DFT results

## SrAgVTe3 (P21/m)
MACE-MPA-0 (machine-learned potential) results
cell volume: 339.7 Å³
number of atoms in the cell: 12

## Cs3AuGe4 (Pmmn)
DFT (r2SCAN) results
cell volume (16 atoms): 589.3 Å³

## KYTe2 (P-3m1)
DFT (PBEsol) results
volume of the unit cell: 138.5 Å³
number of formula units Z: 1

## SnTe (Cmc21)
r²SCAN+rVV10 results
cell volume: 258.4 Å³
number of formula units Z: 4

## fluorite-type platinum dialuminide (Fm-3m)
DFT (r2SCAN) results
volume of the conventional unit cell: 205.8 Å³
number of formula units Z: 4

## InTlBi2 (I-42d)
hybrid DFT (HSE06) results
volume of the conventional unit cell: 633.6 Å³
number of atoms in the cell: 16
volume per atom: 39.60 Å³

## Zr3Ru2Cu (Cmmm)
DFT (r2SCAN) results
unit-cell volume: 208.1 Å³
number of formula units Z: 2
volume per atom: 17.34 Å³

## GeTiO3 (R-3)
MACE-MPA-0 (machine-learned potential) results
conventional cell volume (hexagonal axes, Z = 6): 440.1 Å³

## perovskite-type rubidium niobate (Amm2)
hybrid DFT (HSE06) results
unit cell volume (Z = 2): 139.1 Å³
volume per atom: 13.91 Å³

## TaCo2 (Fd-3m)
TM results
unit-cell volume (Z = 8): 295.9 Å³

## NbMnB2 (Amm2)
PET-OMat-S (machine-learned potential) results
conventional cell volume: 81.05 Å³
number of atoms in the cell: 8

## CdCo3S4 (P3m1)
r²SCAN+rVV10 results
unit cell volume: 156.3 Å³
number of formula units Z: 1
volume per atom: 19.54 Å³

## Fr4SF2 (Cmmm)
r²SCAN+rVV10 results
unit cell volume (Z = 2): 499.5 Å³
volume per atom: 35.68 Å³

## CoAsTe (P213)
MACE-MPA-0 (machine-learned potential) results
unit cell volume (Z = 4): 222.1 Å³
volume per atom: 18.51 Å³

## Co2PdFe4 (I4mm)
EAM (force field) results
cell volume: 166.3 Å³
number of formula units Z: 2

## Ni8Cu3Ga4Ge2Si2 (Amm2)
DFT (r2SCAN) results
unit cell volume (Z = 2): 487.5 Å³
volume per atom: 12.83 Å³

## AgGaS2 (silver thiogallate) (Fdd2)
PET-OMAD-S (machine-learned potential) results
volume of the unit cell (Z = 8): 670.7 Å³

## Ta2WTe2Se4 (P3m1)
r²SCAN+rVV10 results
cell volume V (Z = 1): 217.3 Å³

## Dy3Fe12Pd8Si6 (Fm-3m)
DFT (PBE) results
volume of the unit cell (Z = 4): 1709 Å³

## Ru2CuAl (P4mm)
HISS results
volume of the unit cell: 50.88 Å³
number of atoms in the cell: 4
volume per atom: 12.72 Å³

## LiZn3BO5 (C222_1)
DFT (r2SCAN) results
conventional cell volume: 397.2 Å³
number of formula units Z: 4

## Rh2CdHg3 (Cmmm)
SOGGA11 results
cell volume V: 222.7 Å³
number of atoms in the cell: 12

## Na3ZnMnO5 (P21)
DFT (r2SCAN) results
cell volume: 276.8 Å³
number of atoms in the cell: 20

## TlAlPSb (P3m1)
DFT (PBE) results
unit cell volume: 115.7 Å³
number of atoms in the cell: 4

## HfZr3S8 (Pm)
MACE-MPA-0 (machine-learned potential) results
unit cell volume (12 atoms): 249.8 Å³
volume per atom: 20.81 Å³

## RbTa(PO4)2 (R-3)
DFT (r2SCAN) results
unit cell volume (hexagonal axes): 558.7 Å³
number of atoms in the cell: 36
volume per atom: 15.52 Å³

## Sr3AlO (Pm-3m)
DFT (PBEsol) results
unit cell volume: 134.1 Å³
number of atoms in the cell: 5

## Mg3FeNi8O16 (R3m)
PBE+U results
unit cell volume (hexagonal axes, 84 atoms): 877.0 Å³

## CrB-type SrSi (Cmcm)
PET-OMAD-S (machine-learned potential) results
volume of the unit cell (Z = 4): 213.8 Å³

## ScCuP2 (P2_1/m)
DFT (r2SCAN) results
volume of the conventional unit cell (8 atoms): 120.6 Å³

## MgZrN2 (R-3m)
r²SCAN-L results
cell volume (hexagonal axes): 136.7 Å³
number of atoms in the cell: 12
volume per atom: 11.40 Å³

## TaNb2Al9 (Fmmm)
DFT (PBEsol) results
unit cell volume (Z = 4): 750.2 Å³